Zr$_{2}$TiSiO$_{8}$ (space group Imm2, orthorhombic) by MACE-MPA-0 (machine-learned potential) -> lowest zone-centre optic mode frequency (negative when imaginary) -103.8 cm⁻¹
BeHgZn3Se5 (space group Imm2) by PET-OMAD-S (machine-learned potential) -> lowest zone-centre optic mode frequency (negative when imaginary) 21.31 cm⁻¹
NaAgHgGeSSe$_{3}$ (space group P1, triclinic), +2% equibiaxial strain in (010), other strain components zero by PBEsol -> lowest zone-centre optic mode frequency (negative when imaginary) 26.65 cm⁻¹
FeLa2TiO6 (space group P21/c) by SevenNet-l3i5 (machine-learned potential) -> lowest zone-centre optic mode frequency (negative when imaginary) 74.34 cm⁻¹
RbYIn$_{2}$F$_{6}$ (space group R3, rhombohedral) by SevenNet-0 (machine-learned potential) -> lowest zone-centre optic mode frequency (negative when imaginary) 36.84 cm⁻¹
MgMoCu$_{2}$ (space group P4/mmm, tetragonal) by PET-OMat-S (machine-learned potential) -> lowest zone-centre optic mode frequency (negative when imaginary) 134.5 cm⁻¹
BaPdZnAs$_{2}$ (space group I-4m2, tetragonal) by PBEsol -> lowest zone-centre optic mode frequency (negative when imaginary) -37.56 cm⁻¹
In5GaAs2Sb4 (space group C2), +4.5% biaxial strain in the (001) plane, other dimensions held by SOGGA -> lowest zone-centre optic mode frequency (negative when imaginary) 44.97 cm⁻¹
ordered Mg$_{0.75}$Zn$_{0.25}$O (space group C2/m, monoclinic) by PBEsol -> lowest zone-centre optic mode frequency (negative when imaginary) 150.5 cm⁻¹, orientation-averaged phonon thermal conductivity at 300 K 13.04 W m⁻¹ K⁻¹, lattice thermal conductivity (κ$_{xx}$ + κ$_{yy}$ + κ$_{zz}$)/3 at 300 K with one isotope per element 13.52 W m⁻¹ K⁻¹
Cs2TeCl4Br2 (space group I4/mmm) by r2SCAN -> lowest zone-centre optic mode frequency (negative when imaginary) 32.61 cm⁻¹, mean electronic dielectric constant ε$_{∞}$ 3.318, direction-averaged n(0) 1.822, refractive index difference n$_{e}$ − n$_{o}$ 0.091
KNa$_{4}$CuO$_{2}$Se (space group P4/mmm, tetragonal) by r2SCAN -> lowest zone-centre optic mode frequency (negative when imaginary) 72.40 cm⁻¹, mean electronic dielectric constant ε$_{∞}$ 3.332, direction-averaged n(0) 1.825
Na$_{3}$BiS$_{4}$ (space group I-42m, tetragonal), same cell size and shape as Ag$_{3}$BiS$_{4}$ by PET-MAD-S 1.6 (machine-learned potential) -> lowest zone-centre optic mode frequency (negative when imaginary) -54.14 cm⁻¹
InCu (space group P6$_{3}$/mmc, hexagonal) by HSE06 -> lowest zone-centre optic mode frequency (negative when imaginary) 91.86 cm⁻¹
GeO$_{2}$ (space group P2$_{1}$/c, monoclinic), same cell size and shape as TiO$_{2}$ by PBEsol -> lowest zone-centre optic mode frequency (negative when imaginary) 63.42 cm⁻¹
CaCdO$_{2}$ (space group P4/mmm, tetragonal) by HSE12 -> lowest zone-centre optic mode frequency (negative when imaginary) 139.4 cm⁻¹
ordered Hg$_{0.25}$Mg$_{0.75}$S (space group R3m, rhombohedral) by PET-MAD-S 1.6+D3(BJ) (machine-learned potential) -> lowest zone-centre optic mode frequency (negative when imaginary) 31.51 cm⁻¹